First-principles data

r2SCAN+D3(BJ) predicts that C12H18Cd2Cl4N6S2 (P-1) (remark: doubtful) has a hole conductivity effective mass (directional harmonic mean) of 6.186 mₑ.
LDA gives YAsO3 (R3m) a hole conductivity effective mass (directional harmonic mean) of 2.168 mₑ, a VRH shear modulus G of 22.40 GPa, an aggregate Young's modulus Y (VRH) of 61.39 GPa, a frequency of the highest optical mode at Γ in the computed cell of 767.7 cm-1, a Poisson's ratio (Hill) of 0.370 and a longitudinal acoustic velocity (polycrystalline average) of 5.041 km/s.
rSCAN predicts that LiTaPtCd (F-43m) has a hole conductivity effective mass (directional harmonic mean) of 0.423 mₑ.
r²SCAN predicts that NaCaAs (F-43m) (on the lattice of NaCaP) (remark: doubtful) has a hole conductivity effective mass (directional harmonic mean) of 2.930 mₑ.
r²SCAN gives Cd5HgS5Se (Cm) a hole conductivity effective mass (directional harmonic mean) of 0.340 mₑ.
vdW-DF-cx gives SbAs5S3Se6 (Cm) a hole conductivity effective mass (directional harmonic mean) of 0.353 mₑ.
r²SCAN predicts that YAsO2S (P3m1) (remark: doubtful) has a hole conductivity effective mass (directional harmonic mean) of 1.018 mₑ.
r²SCAN gives YNbO4 (Cmmm) a hole conductivity effective mass (directional harmonic mean) of 2.272 mₑ.
WC predicts that CaMnF6 (P312) (remark: doubtful) has a hole conductivity effective mass (directional harmonic mean) of 5.652 mₑ.
r²SCAN predicts that YLuH2O2S2 (Pm) has a hole conductivity effective mass (directional harmonic mean) of 1.005 mₑ and a median of the optical transition energies of 7.253 eV.
rev-vdW-DF2 gives ordered P2Se2.75S0.25 (P1) (remark: doubtful) a hole conductivity effective mass (directional harmonic mean) of 0.857 mₑ.
r²SCAN predicts that Sn3Ge3SeS3Te2 (Cm) (remark: doubtful: the gap is so narrow that the bands may be inverted) has a hole conductivity effective mass (directional harmonic mean) of 0.102 mₑ.
PBEsol gives ordered In0.2Sc0.8N (I4/m) (-1.5% biaxial strain in the (001) plane) a hole conductivity effective mass (directional harmonic mean) of 0.445 mₑ, a strain-induced change in total energy of 7.337 meV per atom and an average of the two in-plane principal stresses (tension taken as positive) of -6.915 GPa.
LDA gives MgPSe3 (R-3) a hole conductivity effective mass (directional harmonic mean) of 0.801 mₑ.
HSE06 predicts that Cs2HAuCl6 (I4/mmm) (remark: doubtful) has a hole conductivity effective mass (directional harmonic mean) of 2.127 mₑ.
PBEsol predicts that TeSO6 (R-3) has a hole conductivity effective mass (directional harmonic mean) of 2.341 mₑ, a VRH shear modulus G of 139.3 GPa, an aggregate Young's modulus Y (VRH) of 311.8 GPa, a single-crystal elastic constant C11 of 280.3 GPa and a single-crystal elastic constant C12 of -9.85 GPa.
rev-vdW-DF2 predicts that SnPbScI7 (Cm) (remark: doubtful) has a hole conductivity effective mass (directional harmonic mean) of 2.105 mₑ.
GLLB-SC gives SrCa2TeSe2 (Cm) a hole conductivity effective mass (directional harmonic mean) of 0.483 mₑ.
r2SCAN+D3(BJ)-ATM predicts that HgCd2S2Se (R3m) has a hole conductivity effective mass (directional harmonic mean) of 0.185 mₑ.
AM05 gives Ca2TeF2 (P-3m1) (-1% biaxial strain in the (11-20) plane) (remark: doubtful) a hole conductivity effective mass (directional harmonic mean) of 0.614 mₑ.
LDA gives ScInAlN3 (P3m1) a hole conductivity effective mass (directional harmonic mean) of 0.677 mₑ.
optB88-vdW gives ordered NaIn0.5Ga0.5S2 (I-4) a hole conductivity effective mass (directional harmonic mean) of 0.659 mₑ.
PBEsol gives ScCuP2Se6 (P-31c) a hole conductivity effective mass (directional harmonic mean) of 1.103 mₑ.
PBEsol predicts that Fr2ZrH6 (P-3m1) has a hole conductivity effective mass (directional harmonic mean) of 0.546 mₑ, a VRH shear modulus G of 8.86 GPa, an aggregate Young's modulus Y (VRH) of 22.00 GPa, a single-crystal elastic constant C11 of 30.17 GPa and a single-crystal elastic constant C12 of 10.70 GPa.